DFT results

r2SCAN run on HfNbCAs (space group P63mc) finished: λ_dip (reflectance) = 480 nm, reflectivity at the bottom of the spectral dip = 42 %
r2SCAN run on HfNbGa2 (space group Amm2) finished: λ_dip (reflectance) = 460 nm, reflectivity at the bottom of the spectral dip = 42 %
r2SCAN run on Pd3Cu3B (space group Fd-3m) finished: λ_dip (reflectance) = 640 nm, reflectivity at the bottom of the spectral dip = 57 %
r2SCAN run on LuPdZn (space group P-62m) finished: λ_dip (reflectance) = 500 nm, reflectivity at the bottom of the spectral dip = 45 %
r2SCAN run on Sr5Mg3 (space group P4/mmm) finished: λ_dip (reflectance) = 530 nm, reflectivity at the bottom of the spectral dip = 46 %
r2SCAN run on Sc2MgHfN (space group P4/mmm) finished: λ_dip (reflectance) = 570 nm, reflectivity at the bottom of the spectral dip = 45 %
r2SCAN+rVV10 run on Ba4RhCuZn2 (space group P-6m2) finished: λ_dip (reflectance) = 400 nm, reflectivity at the bottom of the spectral dip = 44 %
r2SCAN run on BaRuAgP (space group P4/nmm) finished: λ_dip (reflectance) = 460 nm, reflectivity at the bottom of the spectral dip = 33 %
r2SCAN run on Sc6Ag5Zn (space group Cmmm) finished: λ_dip (reflectance) = 540 nm, reflectivity at the bottom of the spectral dip = 34 %
r2SCAN run on BaSrPdO4 (space group I4mm) finished: λ_dip (reflectance) = 540 nm, reflectivity at the bottom of the spectral dip = 13 %
r2SCAN run on Ti2Cu3Si (space group P63/mmc) finished: λ_dip (reflectance) = 500 nm, reflectivity at the bottom of the spectral dip = 51 %
r2SCAN run on ScAgAu2 (space group Pmmn) finished: λ_dip (reflectance) = 400 nm, reflectivity at the bottom of the spectral dip = 31 %
r2SCAN run on ZrTi5 (space group P-62m) finished: λ_dip (reflectance) = 390 nm, reflectivity at the bottom of the spectral dip = 53 %
r2SCAN run on Sc2RhAg (space group P4/mmm) finished: λ_dip (reflectance) = 420 nm, reflectivity at the bottom of the spectral dip = 31 %
r2SCAN run on YSc6S8 (space group Fm-3m) finished: λ_dip (reflectance) = 520 nm, reflectivity at the bottom of the spectral dip = 2 %
r2SCAN+rVV10 run on Sr2LaTe3 (space group P-3m1) finished: λ_dip (reflectance) = 610 nm, reflectivity at the bottom of the spectral dip = 9 %